Calculated properties

[r2SCAN] Ni2Si (space group Pnma): temperature derivative of thermal pressure in the a direction at 300 K = 6.2 MPa/K, compressive thermal stress along b per unit temperature rise in a fixed cell at 300 K = 7.4 MPa/K, temperature derivative of thermal pressure in the c direction at 300 K = 7.3 MPa/K
[r2SCAN] MnP-type nickel germanide: temperature derivative of thermal pressure in the a direction at 300 K = 5.5 MPa/K, compressive thermal stress along b per unit temperature rise in a fixed cell at 300 K = 4.8 MPa/K, temperature derivative of thermal pressure in the c direction at 300 K = 5.4 MPa/K
[r²SCAN+U] Mn3WO6 (space group R-3): temperature derivative of thermal pressure in the a direction at 300 K = 4.6 MPa/K, compressive thermal stress along b per unit temperature rise in a fixed cell at 300 K = 4.6 MPa/K, temperature derivative of thermal pressure in the c direction at 300 K = 4.6 MPa/K
[r2SCAN] C40 chromium disilicide (space group P6_222): temperature derivative of thermal pressure in the a direction at 300 K = 4.8 MPa/K, compressive thermal stress along b per unit temperature rise in a fixed cell at 300 K = 4.8 MPa/K, temperature derivative of thermal pressure in the c direction at 300 K = 4.6 MPa/K